LDA predicts that SnPbGe₄S₂Te₄ (Cm, #8) has an electron effective mass m* of 0.21 m₀.